Computed values

DFT-r2SCAN gives Ta3Y7O18 (P-1, triclinic) a hole mass (along [1−10]) of 1.1 m_e, a hole mass (along [110]) of 2.7 m_e and a hole mass (along c) of 14 m_e.
r2SCAN+rVV10 predicts that Cs4PoSe (P4/mmm, tetragonal) has a nearest neighbours (Cs–Se) of 3.67 Å and a nearest neighbours (Cs–Po) of 3.86 Å.